First-principles data

We ran HSE on RbInTe2 (I4/mcm) and found that its calculated minimum direct energy gap is 2.19 eV and its calculated Eg (with SOC) is 1.63 eV.
We ran r2SCAN shifted to the HSE06 gap on orthorhombic Rb2TeO4 (#40) and found that its refractive index in the long-wavelength limit is 1.61, its electronic part of the relative permittivity (εel) is 2.60, its n at 589 nm is 1.64, its zero-frequency electronic birefringence Δn(0) is 0.006, its Δn at 589 nm is 0.006 and its Abbe value is 38.
We ran r²SCAN on orthorhombic CaMgPtGa (#36) and found that its spectral width of the indefinite-permittivity range is 0.00 eV and its average interband ε₂ between 800 and 2500 nm is 34.
When cubic Cs2LiIr(CN)6 (#225) is calculated with r²SCAN, the mean Bader atomic volume of cesium is 42.2 Å³, the mean Bader atomic volume of lithium is 3.1 Å³, the mean Bader atomic volume of iridium is 14.1 Å³, the mean Bader atomic volume of carbon is 11.1 Å³ and the mean Bader atomic volume of nitrogen is 22.5 Å³.
We ran r2SCAN+U on orthorhombic BaMo2F8 (#71) and found that its average QTAIM charge of Ba is 1.76 e, its average QTAIM charge of Mo is 2.18 e and its average QTAIM charge of F is -0.76 e.
When tetragonal MgAu3Al2 (#123) is calculated with r²SCAN (remark: metallic, and in good metals electrons carry most of the heat), the ratio of bulk modulus to shear modulus is 4.71, the longitudinal sound velocity vL is 3.67 km/s, the shear wave velocity is 1.49 km/s, the average sound velocity is 1.69 km/s, the θD is 197 K and the theoretical minimum κL is 0.57 W/m·K.
We ran r²SCAN on La2RhPt3Al4 (P-4m2) and found that its ε1 at 633 nm is -4.7 and its imaginary part of the dielectric function at 633 nm is 14.
When K4Cu2SbAs (Amm2) (at 300 K) is calculated with r2SCAN+rVV10, the frequency at which the normalised accumulated lattice thermal conductivity for 100 nm crystallites reaches 50% is 36 cm-1 and the frequency at which the normalised accumulated lattice thermal conductivity for 100 nm crystallites reaches 90% is 90 cm-1.
When cubic Ce6Pd13Cd4 (#229) is calculated with r²SCAN, the ΔEf is -0.74 eV atom⁻¹.
When melt-quenched amorphous Zn0.7Si0.16In0.14Ox is calculated with r²SCAN (remark: a learned potential made the glass), the εs is 10.913.
We ran r2SCAN+rVV10 on melt-quenched amorphous Sb0.46Se0.34Ge0.2 (remark: a learned potential made the glass) and found that its density is 5.473 g/cc, its Young's modulus (Y) is 30.185 GPa, its mean coordination number ⟨r⟩ is 2.943, its average nearest-neighbor bond length is 2.671 Å and its energy of formation is -0.031 eV atom⁻¹.
We ran r²SCAN on the (101) surface of ErCoSi (Pnma) (ending in Er over ErSi) (remark: 4f moments left out) and found that its sphere-integrated magnetisation of the outermost cobalt atoms is 0.37 μ_B.
We ran r2SCAN + SOC on holes in Ag5(PO4)Te (P4/nmm) (remark: The undoped crystal's own electrons and holes change the coefficient by 10 μV/K or more up to 10¹⁹ per cm³ at 900 K, and the second set's often at heavier doping and lower temperature too. Those values hang on the gap, and on giving electrons and holes the same relaxation time. r2SCAN usually makes a gap too narrow. HSE06 gives these bands a gap of 1.37 eV) and found that its Seebeck coefficient (1e+18 cm⁻³ doping, 900 K) is 251 μV/K, its Seebeck coefficient (1e+19 cm⁻³ doping, 900 K) is 497 μV/K, its Seebeck coefficient (1e+20 cm⁻³ doping, 900 K) is 316 μV/K and its Seebeck coefficient (1e+21 cm⁻³ doping, 900 K) is 135 μV/K.
When tetragonal InGa3P2As2 (#115) is calculated with GGA-PBEsol, the bulk elastic modulus is 72 GPa.
We ran r²SCAN on monoclinic YAgAu6 (#12) and found that its density of states at the Fermi level is 0.34 per eV per atom.
We ran r²SCAN on orthorhombic Fe3Rh5 (#65) and found that its log-log slope of magnetic moment versus volume is 0.66 and its incompressibility K is 220 GPa.
When Zn on Sc's site in Sc2S3 (P-1) (site 2i at 0.33 0.33 0, in the growth that favours it most) is calculated with r2SCAN with HSE06 band edges (remark: further charges may be stable), the defect formation enthalpy with the Fermi energy at midgap is 0.99 eV.
We ran r2SCAN+rVV10 on a monoclinic CuCdAlTe3(100) slab (#8) (remark: may be polar) and found that its surface energy per unit area is 0.50 J m⁻².
We ran r2SCAN+rVV10 on monoclinic Ag2CdSnTe3S (#8) (temperature: 300 K) and found that its median mean free path of heat carriers is 27 nm, its median group velocity of heat-carrying phonons is 1.4 km/s and its median lifetime of the phonons responsible for heat conduction is 18 ps.
We ran r²SCAN on LuWO4Cl (P-1) (remark: without LO-TO splitting) and found that its highest optical phonon frequency at Γ is 1000 cm-1.
We ran r²SCAN on triclinic Ti4Ta2NbMo2 (#2) and found that its ε″ (interband, 0.5 eV) is 107, its ε″ (interband, 0.75 eV) is 77, its ε″ (interband, 1 eV) is 53, its ε″ (interband, 1.25 eV) is 39, its ε″ (interband, 1.5 eV) is 28 and its ε″ (interband, 2 eV) is 18.
We ran r²SCAN on rhombohedral La3Cu7Zn2 (#166) and found that its G-modulus is 28.8 GPa, its Young's modulus (Y) is 77.3 GPa, its Poisson's ratio ν is 0.34, its density is 7.87 g/cc, its incompressibility K is 79.9 GPa and its universal anisotropy factor AU is 0.52.
We ran HSE on tetragonal MgScNO (#123) (P = 7.5 GPa) and found that its calculated band gap is 1.92 eV.
When rhombohedral CdSiF6 (#148) is calculated with r²SCAN, the V/N is 12.3 Å³/atom.